Simulation summary

Calculations on Rb2NaCu2Cl6 (C2/m) with r²SCAN+rVV10 yield a net magnetization of 0.1 μB per atom. Calculations on CoNi5 (P2/m) (+1.5% biaxial strain in the (100) plane) with SOGGA11 yield a net magnetization of 0.8 μB per atom. With r²SCAN+rVV10, we obtain for Sr2AgHgSnBi (P3m1) a net magnetization of 0.0 μB per atom. Calculations on ZnSe (P4/nmm) with optB86b-vdW yield a net magnetization of 0.0 μB per atom. Calculations on Ag2CuPO4 (P1) with HSE yield a net magnetization of 0.0 μB per atom. With GGA-PBEsol, we obtain for Fe5Al6 (Immm) (+1% biaxial strain in the (010) plane) a net magnetization of 0.4 μB per atom. Calculations on manganese ditelluride (P-3m1) with r²SCAN+rVV10 yield a net magnetization of 1.1 μB per atom. Calculations on thortveitite-type manganese(II) diarsenate with r²SCAN (remark: not the ground state) yield a net magnetization of 0.9 μB per atom.